Compound & Symmetry & Functional & Result & measured \\
\hline
PbHI$_{3}$ & P-1 & r²SCAN+rVV10 & ΔE$_{hull}$ 43 meV atom⁻¹; cohesive energy per atom 2.36 eV per atom; density ρ 5.20 g/cc; formation enthalpy with spin-orbit coupling -0.343 eV per atom & - \\
Eu$_{2}$SeAt$_{2}$ & R-3m & r²SCAN+rVV10 & ΔE$_{hull}$ 21 meV atom⁻¹; density ρ 7.04 g/cc; formation enthalpy with spin-orbit coupling -1.784 eV per atom & - \\
low-temperature GeS$_{2}$ & Fdd2 & r²SCAN+rVV10 & ΔE$_{hull}$ 6 meV atom⁻¹; cohesive energy per atom 3.80 eV per atom; density ρ 2.99 g/cc & density 2.94 g/cm³ (orthorhombic, 287 K); GeS2 (phase not stated): cohesive energy 3.63 eV per atom (heats of formation) \\
Cs2TiCl2F4 & C2/m & r²SCAN+rVV10 & ΔE$_{hull}$ 42 meV atom⁻¹; cohesive energy per atom 4.51 eV per atom; density ρ 3.74 g/cc & - \\